DFT results

According to PBEsol+DMFT, Ta2MoWS8 (space group Pmm2) has an electronic specific heat coefficient of 10.94 mJ/(mol K²). According to PBEsol+DMFT, Hf3Ir3Co3Al2In (space group Imm2) has an electronic specific heat coefficient of 64.81 mJ/(mol K²). According to PBEsol+DMFT, ZrNiGe (space group Pnma) (+1% uniaxial strain along [100]) has an electronic specific heat coefficient of 1.746 mJ/(mol K²). According to PBEsol+DMFT, TaRu (space group P4/mmm) (-1% biaxial strain in the (100) plane) has an electronic specific heat coefficient of 5.062 mJ/(mol K²). According to PBEsol+DMFT, RuBiO3 (space group Pm-3m) (on the lattice of CrBiO3) has an electronic specific heat coefficient of 13.345 mJ/(mol K²). At the PBEsol+DMFT level, Ta2WMo8(100) (space group C2/m) (15.5 Å film) shows an electronic specific heat coefficient of 21.53 mJ/(mol K²). At the PBEsol+DMFT level, BaFe2Se4 (space group I4/m) (remark: not the ground state) shows an electronic specific heat coefficient of 25.060 mJ/(mol K²). According to PBEsol+DMFT, Sc4IrNi2Zn (space group R-3m) (-1% uniaxial strain along [1-100]) has an electronic specific heat coefficient of 14.064 mJ/(mol K²). According to PBEsol+DMFT, Ni7PdSe8 (space group P-3m1) has an electronic specific heat coefficient of 33.22 mJ/(mol K²). According to PBEsol+DMFT, BaFeP (space group P4/nmm) has an electronic specific heat coefficient of 7.059 mJ/(mol K²). According to PBEsol+DMFT, Ba2Ag2TiSe4S (space group Cm) has an electronic specific heat coefficient of 2.31 mJ/(mol K²). According to PBEsol+DMFT, RhCo2Ni (space group Pmm2) (+1.5% biaxial strain in the (001) plane) has an electronic specific heat coefficient of 63.96 mJ/(mol K²). According to PBEsol+DMFT, ScTi2N3 (space group P-3m1) has an electronic specific heat coefficient of 5.904 mJ/(mol K²). According to PBEsol+DMFT, NbVTe4 (space group P-3m1) (4 + 4 superlattice) has an electronic specific heat coefficient of 22.086 mJ/(mol K²). At the PBEsol+DMFT level, Zr2PdLi3Al2 (space group P3m1) shows an electronic specific heat coefficient of 12.424 mJ/(mol K²). At the PBEsol+DMFT level, Hf3Fe2Cu(110) (space group P4/mmm) (4.4 Å film) shows an electronic specific heat coefficient of 16.992 mJ/(mol K²). At the PBEsol+DMFT level, AlRh (space group Cmmm) shows an electronic specific heat coefficient of 1.194 mJ/(mol K²). At the PBEsol+DMFT level, TiVNb2N2 (space group Imm2) shows an electronic specific heat coefficient of 13.992 mJ/(mol K²). According to PBEsol+DMFT, CrB2(11-20) (space group R-3m) (4.3 Å film) has an electronic specific heat coefficient of 6.261 mJ/(mol K²). According to PBEsol+DMFT, NbZrN2 (space group P-6m2) has an electronic specific heat coefficient of 3.376 mJ/(mol K²). At the PBEsol+DMFT level, Ta3Nb3W4Mo4 (space group Amm2) (Amm2 order with 67% unlike pairs) shows an electronic specific heat coefficient of 18.86 mJ/(mol K²). At the PBEsol+DMFT level, LaNb2Ir2 (space group Fmmm) shows an electronic specific heat coefficient of 8.160 mJ/(mol K²). According to PBEsol+DMFT, HfV2Se6 (space group C2/m) has an electronic specific heat coefficient of 35.289 mJ/(mol K²). At the PBEsol+DMFT level, Pt7Ni2 (space group P-31m) (at 5 GPa) shows an electronic specific heat coefficient of 58.221 mJ/(mol K²).